DFT results

| crystal | symmetry | case | method | result |
|---|---|---|---|---|
| Y5PTe5 | C2/m | (001) surface, ending in half a plane of Te over Te and Y | r2SCAN+rVV10 | surface relaxation Δz of the outer Te atoms (relative to the slab center, outward positive) 0.07 Å |
| ordered Hg0.5Cd0.5Se | I-42d, tetragonal | (1 1 0) facet, HgCdSe2 termination above HgCdSe2 | r2SCAN+rVV10 | surface relaxation Δz of the outer Se atoms (relative to the slab center, outward positive) 0.22 Å; surface relaxation Δz of the outer Cd atoms (relative to the slab center, outward positive) -0.57 Å; surface relaxation Δz of the outer Hg atoms (relative to the slab center, outward positive) -0.56 Å |
| LaAsS3 | Pna21 | (010) surface, ending in S over 2 S | r²SCAN | surface relaxation Δz of the outer S atoms (relative to the slab center, outward positive) 0.30 Å |
| C16H12NiO12 | P-1, triclinic | (1 0 2) facet, H termination above a half layer of H, O, O and CO2 | r2SCAN+rVV10 | surface relaxation Δz of the outer H atoms (relative to the slab center, outward positive) -0.19 Å |
| K2NaCo(CN)6 | P21/c, monoclinic | (0 0 1) facet, N termination above K and C | r²SCAN | surface relaxation Δz of the outer N atoms (relative to the slab center, outward positive) 0.04 Å |
| Co21Ge2B6 | Fm-3m, cubic | (1 0 0) facet, a half layer of Ge termination above B | r²SCAN | surface relaxation Δz of the outer Ge atoms (relative to the slab center, outward positive) -0.20 Å |
| C16H12N2O5Pb | C2/c, monoclinic | (0 2 1) facet, H (out of PbOH2) termination above H (out of CH), CH (out of C2H4), C (out of C2O), a half layer of C, CH, H, CO (out of C2O), CH3 (out of C2H4), C, CH, C (out of CH), C2N, PbOH (out of PbOH2) and N | r2SCAN+rVV10 | surface relaxation Δz of the outer H atoms (relative to the slab center, outward positive) -0.03 Å |
| β-Si3N4 | P63/m | (11-20) surface, ending in half a plane of N over Si | r²SCAN | surface relaxation Δz of the outer N atoms (relative to the slab center, outward positive) -0.23 Å |
| CaAlO(BO3) | Ccc2, orthorhombic | (1 3 0) facet, O termination above Ca (out of CaB), B (out of CaB), O and 3 O | r²SCAN | surface relaxation Δz of the outer O atoms (relative to the slab center, outward positive) 0.05 Å |
| SrNb8O14 | Pbam | (100) surface, ending in 3 O (out of 4 O) over O (out of 4 O), 4 Nb, SrO6, 4 Nb, 4 O and 4 O | r²SCAN | surface relaxation Δz of the outer O atoms (relative to the slab center, outward positive) -0.17 Å |
| Ca3Al3NbSi2O14 | P321, trigonal | (10-10) facet, O termination above Ca | r²SCAN | surface relaxation Δz of the outer O atoms (relative to the slab center, outward positive) -0.10 Å |
| Ba3Bi2O7 | I4/mmm, tetragonal | (1 0 3) facet, a half layer of O termination above Ba | r²SCAN | surface relaxation Δz of the outer O atoms (relative to the slab center, outward positive) -0.61 Å |
| Mg2Pt | I4/mcm, tetragonal | (1 0 0) facet, a half layer of Pt termination above Mg | r²SCAN | surface relaxation Δz of the outer Pt atoms (relative to the slab center, outward positive) -0.18 Å |
| SrTi(BO3)2 | R-3, rhombohedral | (0001) facet, a half layer of Sr termination above BO3 | r²SCAN | surface relaxation Δz of the outer Sr atoms (relative to the slab center, outward positive) -0.73 Å |
| monoclinic Li2Mn(SO4)2 | - | (0 1 1) facet, O termination above Li, O, S and O | r2SCAN+U | surface relaxation Δz of the outer O atoms (relative to the slab center, outward positive) -0.19 Å |
| Ni3Sb | Pmmn, orthorhombic | (0 1 0) facet, a half layer of NiSb termination above 2 Ni | r²SCAN | surface relaxation Δz of the outer Ni atoms (relative to the slab center, outward positive) -0.24 Å; surface relaxation Δz of the outer Sb atoms (relative to the slab center, outward positive) 0.02 Å |